[HSEsol] Cd3 K2 P4 Sn1 [Cm, no. 8]: volume of the conventional unit cell = 505.0 Å³, number of formula units Z = 2
[r2SCAN] Ac1 As4 K2 La1 Li4 [C2/m, no. 12]: volume of the conventional unit cell = 609.1 Å³, number of atoms in the cell = 24
[PBEsol] lanthanum gallium oxide (LaGaO3) [I4/mcm, no. 140]: volume of the conventional unit cell (Z = 4) = 232.9 Å³
[PBE] SrAl4 [I4/mmm]: volume of the conventional unit cell (Z = 2) = 224.2 Å³, volume per atom = 22.42 Å³
[r2SCAN] Au2 Hf1 Pd6 [P4_2/mnm, no. 136]: volume of the conventional unit cell = 285.7 Å³, number of atoms in the cell = 18, volume per atom = 15.87 Å³
[PBEsol] Ge3 Hf1 O8 [P-3m1, no. 164]: volume of the conventional unit cell = 126.1 Å³, number of atoms in the cell = 12
[PBE] Co1 Cu2 S4 Si1 [I-42m, no. 121] (remark: not the ground state): volume of the conventional unit cell = 285.1 Å³, number of atoms in the cell = 16
[HISS] Al1 Fe2 Si2 [P-3m1, no. 164]: volume of the conventional unit cell (Z = 1) = 58.78 Å³
[PET-OMat-S (machine-learned potential)] Ge2 Ni1 Pd3 Si2 Ti2 [C2, no. 5]: volume of the conventional unit cell = 308.6 Å³, number of formula units Z = 2
[r2SCAN+rVV10] Ba4 S1 Sb2 [I-42d, no. 122]: volume of the conventional unit cell = 1064 Å³, number of formula units Z = 4
[r2SCAN+rVV10] Ag2SrSiSe4 [I222]: volume of the conventional unit cell = 393.1 Å³, number of formula units Z = 2
[r2SCAN+rVV10] Ag3 Ga2 P3 [Pm, no. 6]: volume of the conventional unit cell (Z = 10) = 1509 Å³, volume per atom = 18.86 Å³
[MACE-MPA-0 (machine-learned potential)] Ba5 S4 Te1 [Immm, no. 71]: volume of the conventional unit cell = 716.1 Å³, number of formula units Z = 2
[r2SCAN] quartz-type gallium orthophosphate: volume of the conventional unit cell (18 atoms) = 230.8 Å³
[RPBE] In2GaAlSe6 [R3]: volume of the conventional unit cell (hexagonal axes) = 759.6 Å³, number of atoms in the cell = 30
[r2SCAN+U] Bi1 O9 Pu2 Rb3 [C2, no. 5]: volume of the conventional unit cell (Z = 2) = 509.4 Å³, volume per atom = 16.98 Å³
[r2SCAN] Ag3 Ca4 In1 [R-3m, no. 166]: volume of the conventional unit cell (hexagonal axes) = 619.7 Å³, number of formula units Z = 3
[MACE-MPA-0 (machine-learned potential)] Co3 Rh2 Ru1 [P3m1, no. 156]: volume of the conventional unit cell = 76.45 Å³, number of atoms in the cell = 6
[SevenNet-0 (machine-learned potential)] PrScAgZn [P4mm]: volume of the conventional unit cell (4 atoms) = 90.84 Å³
[r2SCAN] Al4 Cd1 P4 S1 [Cm, no. 8]: volume of the conventional unit cell = 425.0 Å³, number of formula units Z = 2
[r2SCAN] P3N5 [Pna21]: volume of the conventional unit cell = 368.3 Å³, number of formula units Z = 4, volume per atom = 11.51 Å³
[PBEsol] Ag6 Cd1 Ga1 [P4/mmm, no. 123]: volume of the conventional unit cell (Z = 1) = 134.9 Å³, volume per atom = 16.86 Å³
[r2SCAN] Mg3 O7 Ru2 [C2/m, no. 12]: volume of the conventional unit cell (24 atoms) = 277.0 Å³
[LDA] potassium palladium(II) chloride (K2PdCl4) [P4/mmm, no. 123]: volume of the conventional unit cell (7 atoms) = 181.3 Å³
[optB88-vdW] Cu1 Ge1 P3 Si1 [Cm, no. 8]: volume of the conventional unit cell = 231.3 Å³, number of formula units Z = 2, volume per atom = 19.28 Å³
[PBEsol] LaY35UMo5O72 [P1]: volume of the conventional unit cell (114 atoms) = 1528 Å³, volume per atom = 13.40 Å³
[PBEsol] Al2 Ga1 In1 Sb4 [Amm2, no. 38]: volume of the conventional unit cell = 486.4 Å³, number of atoms in the cell = 16, volume per atom = 30.40 Å³
[r2SCAN] Ba1 Ni2 Si2 Y1 [P4mm, no. 99] (remark: doubtful: it relaxed to a cell whose proportions differ from the given one's by over 8%): volume of the conventional unit cell (6 atoms) = 133.5 Å³
[PBEsol] Cd2 S1 Se3 Te6 Zn8 [Pm, no. 6]: volume of the conventional unit cell = 529.4 Å³, number of atoms in the cell = 20, volume per atom = 26.47 Å³
[HSE06] beta-lithium aluminide [Fd-3m, no. 227]: volume of the conventional unit cell = 253.4 Å³, number of formula units Z = 8, volume per atom = 15.84 Å³
[r2SCAN+rVV10] Ruddlesden-Popper Ba3Zr2S7 [P4_2/mnm, no. 136]: volume of the conventional unit cell = 1277 Å³, number of atoms in the cell = 48, volume per atom = 26.60 Å³
[r2SCAN] C2 Ca3 F3 K1 O6 [P321, no. 150]: volume of the conventional unit cell (Z = 1) = 199.9 Å³